First-principles data

Compound & Space group & Theory & Result \\
\hline
CdB4Sn & Pmmm & DFT-r2SCAN & conventional cell volume (6 atoms) 70.34 Å³ \\
La4Cu3MoO12 & P21/m & r2SCAN+U & unit-cell volume 597.6 Å³; number of atoms in the cell 40 \\
Y$_2$Cu$_2$B$_2$CN & P4mm & DFT-r2SCAN & unit cell volume (Z = 1) 97.60 Å³ \\
Ca$_3$Zn$_2$Ge$_4$ & C2/m & DFT-r2SCAN & cell volume V 380.7 Å³; number of atoms in the cell 18 \\
Hg$_2$ZnCd$_3$SSe$_5$ & P3m1 & PET-OMAD-S (machine-learned potential) & volume of the conventional unit cell 322.0 Å³; number of formula units Z 1; volume per atom 26.83 Å³ \\
CaAu2Zn2 & P4/nmm & DFT-r2SCAN & unit-cell volume (Z = 2) 200.0 Å³; volume per atom 20.00 Å³ \\
Ga$_{11}$Ti$_2$V$_{11}$O$_{48}$ & P1 & DFT-r2SCAN & volume of the unit cell 705.6 Å³; number of atoms in the cell 72 \\
Ta$_3$VO$_{10}$ & Pm & MACE-MPA-0+D3(BJ) (machine-learned potential) & unit-cell volume 168.1 Å³; number of atoms in the cell 14 \\
lithium niobate-type TiFeO$_3$ & - & DFT-HSE06 & unit cell volume (hexagonal axes) 311.6 Å³; number of formula units Z 6; volume per atom 10.39 Å³ \\
BeGeN$_2$ & Pna2$_1$ & DFT-r2SCAN & unit cell volume 147.0 Å³; number of atoms in the cell 16 \\
Sn$_3$SeTe$_2$ & P3m1 & CHGNet 0.3.0 (machine-learned potential) & cell volume (Z = 1) 187.1 Å³ \\
SnSi$_2$C$_3$ & I$\bar{4}$m2 & PET-OMat-S (machine-learned potential) & unit cell volume (Z = 2) 146.9 Å³ \\
ZnCuI3 & Cm, no. 8 & r2SCAN+rVV10 & unit cell volume 319.1 Å³; number of formula units Z 2 \\
PbCdSe$_2$ & P$\bar{4}$m2 & DFT-PBEsol & unit cell volume 263.0 Å³; number of formula units Z 2 \\
InGaSe$_2$ & P$\bar{3}$m1 & PET-OMat-S+D3(BJ) (machine-learned potential) & volume of the unit cell (8 atoms) 216.0 Å³ \\
MgPtPd$_2$ & P4/mmm & DFT-r2SCAN & unit cell volume 60.73 Å³; number of formula units Z 1; volume per atom 15.18 Å³ \\